Computed values

CdAl₄P₄Se (R3m, #160), n-type carriers by r²SCAN+SOC -> thermopower S with 1e+18 carriers/cm³ at 900 K -616 uV/K, thermopower S with 1e+19 carriers/cm³ at 900 K -419 uV/K, thermopower S with 1e+20 carriers/cm³ at 900 K -226 uV/K, thermopower S with 1e+21 carriers/cm³ at 900 K -70 uV/K
anticotunnite Na₂S, hole transport by HSE06+SOC -> thermopower S with 1e+18 carriers/cm³ at 900 K 833 uV/K, thermopower S with 1e+19 carriers/cm³ at 900 K 635 uV/K, thermopower S with 1e+20 carriers/cm³ at 900 K 438 uV/K, thermopower S with 1e+21 carriers/cm³ at 900 K 248 uV/K
Ag2HgGeTe2S2 (C2), holes by HSE06+SOC -> thermopower S with 1e+18 carriers/cm³ at 900 K 378 uV/K, thermopower S with 1e+19 carriers/cm³ at 900 K 482 uV/K, thermopower S with 1e+20 carriers/cm³ at 900 K 300 uV/K, thermopower S with 1e+21 carriers/cm³ at 900 K 140 uV/K
MgB₂C₂ (Pnnm, #58), n-type carriers by r²SCAN+SOC -> thermopower S with 1e+18 carriers/cm³ at 900 K -745 uV/K, thermopower S with 1e+19 carriers/cm³ at 900 K -547 uV/K, thermopower S with 1e+20 carriers/cm³ at 900 K -352 uV/K, thermopower S with 1e+21 carriers/cm³ at 900 K -178 uV/K